Computed values

AsPtS (Pmn2$_1$, #31) by DFT (PBEsol) → unit cell volume 108.6 Å³, number of formula units Z 2
ordered Mg$_{0.5}$Zn$_{0.5}$O (Cm, #8) by MACE-MPA-0 (machine-learned potential) → unit cell volume 238.3 Å³, number of atoms in the cell 24
As$_2$Mo$_2$O (R$\bar{3}$m, #166) by DFT-LDA → unit cell volume (hexagonal axes, Z = 3) 287.0 Å³, volume per atom 19.13 Å³
SrMoO$_4$ (strontium molybdenum oxide) (Cmcm, #63) by SevenNet-l3i5 (machine-learned potential) → unit cell volume (Z = 4) 416.2 Å³, volume per atom 17.34 Å³
rutile GeO2 (P42/mnm) by DFT (PBE) → unit cell volume (Z = 2) 59.64 Å³
AgI (silver iodide) (F$\bar{4}$3m, #216) by r²SCAN+rVV10 → unit cell volume (8 atoms) 276.9 Å³, volume per atom 34.61 Å³
In$_2$AlSe$_4$ (indium aluminum selenide) (I$\bar{4}$2m, #121) by PET-OMat-S (machine-learned potential) → unit cell volume 435.9 Å³, number of atoms in the cell 14, volume per atom 31.14 Å³
La2Cr2B3 (Cm) by r2SCAN meta-GGA → unit cell volume (Z = 12) 1486 Å³, volume per atom 17.69 Å³
Zr-Hf-Ru compound Zr$_4$HfRu (P4/mmm, #123) by HSE06 hybrid DFT → unit cell volume (6 atoms) 126.7 Å³
C$_3$In$_2$N$_6$ (R$\bar{3}$c, #167) by r2SCAN meta-GGA → unit cell volume (hexagonal axes, Z = 6) 929.9 Å³
Fe$_2$HfSi$_2$ (iron hafnium silicide) (Pbcm, #57) by SevenNet-l3i5 (machine-learned potential) → unit cell volume (Z = 4) 261.9 Å³
NaCd$_2$InBr$_6$ (sodium cadmium indium bromide) (R3, #146) by MACE-MPA-0 (machine-learned potential) → unit cell volume (hexagonal axes, 30 atoms) 970.4 Å³
Pd-Ni-Sn compound PdNi$_2$Sn (P4/mmm, #123) by SCAN+rVV10 → unit cell volume (Z = 1) 54.14 Å³, volume per atom 13.54 Å³
Ca2Ir2O7 (Fd-3m) by r2SCAN meta-GGA → unit cell volume 1058 Å³, number of atoms in the cell 88
Lu-Pd-Ga compound LuPdGa (Pnma, #62) by r2SCAN meta-GGA → unit cell volume 223.4 Å³, number of formula units Z 4
F (I-43m) by HSE06+D3 → unit cell volume 366.6 Å³, number of atoms in the cell 16
S$_3$SbSc (P2$_1$/m, #11) by r²SCAN+D3(BJ) → unit cell volume (10 atoms) 231.2 Å³
Ge$_2$NbSi$_6$Ti$_2$Zr (C222, #21) by PET-OMat-S (machine-learned potential) → unit cell volume (24 atoms) 370.9 Å³, volume per atom 15.45 Å³
ordered BaMg$_{1.5}$Zn$_{0.5}$ (R$\bar{3}$m, #166) by DFT (PBEsol) → unit cell volume (hexagonal axes, 18 atoms) 543.1 Å³
P4S9 (P21/c) by HSE06+D3(BJ) → unit cell volume (Z = 4) 1230 Å³, volume per atom 23.66 Å³
PdSe$_2$ (palladium selenide) (Pa$\bar{3}$, #205) by DFT (PBEsol) → unit cell volume 233.2 Å³, number of atoms in the cell 12, volume per atom 19.43 Å³
Pa$_2$U$_2$Hf$_5$P$_{10}$ (protactinium uranium hafnium phosphide) (P$\bar{1}$, #2) by r2SCAN meta-GGA → unit cell volume (19 atoms) 393.1 Å³
V4Mn5Ru (P4/mmm) by r2SCAN meta-GGA → unit cell volume 133.7 Å³, number of atoms in the cell 10
Rb2SeBr6 (Fm-3m) by DFT (PBE) → unit cell volume (Z = 4) 1287 Å³
CsNb$_3$S$_6$ (cesium niobium sulfide) (P$\bar{6}$2m, #189) by r2SCAN meta-GGA → unit cell volume 262.6 Å³, number of formula units Z 1
Ni-Zn compound NiZn$_3$ (I4/mmm, #139) by PET-OMat-S (machine-learned potential) → unit cell volume 105.1 Å³, number of atoms in the cell 8, volume per atom 13.14 Å³
MnS$_2$ (manganese sulfide) (P$\bar{3}$m1, #164) by DFT-LDA (remark: doubtful) → unit cell volume (Z = 1) 44.65 Å³
ordered HgS$_{0.75}$Se$_{0.25}$ (Pm, #6) by PET-OMAD-S (machine-learned potential) → unit cell volume 209.2 Å³, number of atoms in the cell 8
Sn$_2$Te$_3$ (tin telluride) (Pnma, #62) by r²SCAN+rVV10 → unit cell volume 655.1 Å³, number of formula units Z 4
Cs$_2$Mo$_2$O$_7$ (cesium molybdenum oxide) (P$\bar{1}$, #2) by r2SCAN meta-GGA → unit cell volume (Z = 2) 483.6 Å³, volume per atom 21.98 Å³
KNO$_3$-IV by r2SCAN meta-GGA → unit cell volume (Z = 4) 280.0 Å³, volume per atom 14.00 Å³
BN$_2$Sb (Pmmn, #59) by rev-vdW-DF2 → unit cell volume (Z = 2) 93.74 Å³